{"formula": "tetragonal AuHf2Si2", "sg": "No. 127", "xc": "DFT-r2SCAN", "Drude plasma energy ħΩ_p [eV]": 3.08, "√⟨v_F²⟩ [×10⁵ m/s]": 3.94, "figure of merit ρ0λ [×10⁻¹⁶ Ω m²]": 22.7, "minimum plasma energy ħω_p [eV]": 2.67, "largest intraband plasma frequency [eV]": 3.77, "ρ0λ along the best axis [×10⁻¹⁶ Ω m²]": 16.0}
{"formula": "rhombohedral Au4Ca2LaSr", "sg": "No. 166", "xc": "DFT-r2SCAN", "Drude plasma energy ħΩ_p [eV]": 4.61, "√⟨v_F²⟩ [×10⁵ m/s]": 5.85, "figure of merit ρ0λ [×10⁻¹⁶ Ω m²]": 14.4, "minimum plasma energy ħω_p [eV]": 4.43, "largest intraband plasma frequency [eV]": 4.69, "ρ0λ along the best axis [×10⁻¹⁶ Ω m²]": 13.8}
{"formula": "tetragonal Ag3Ba2Ga4Mg", "sg": "No. 115", "xc": "DFT-r2SCAN", "Drude plasma energy ħΩ_p [eV]": 4.21, "√⟨v_F²⟩ [×10⁵ m/s]": 5.17, "figure of merit ρ0λ [×10⁻¹⁶ Ω m²]": 15.5, "minimum plasma energy ħω_p [eV]": 3.07, "largest intraband plasma frequency [eV]": 4.68, "ρ0λ along the best axis [×10⁻¹⁶ Ω m²]": 12.1}
{"formula": "orthorhombic Al2PtSc8", "sg": "No. 71", "xc": "DFT-r2SCAN", "Drude plasma energy ħΩ_p [eV]": 1.76, "√⟨v_F²⟩ [×10⁵ m/s]": 2.03, "figure of merit ρ0λ [×10⁻¹⁶ Ω m²]": 34.6, "minimum plasma energy ħω_p [eV]": 0.99, "largest intraband plasma frequency [eV]": 2.09, "ρ0λ along the best axis [×10⁻¹⁶ Ω m²]": 23.3}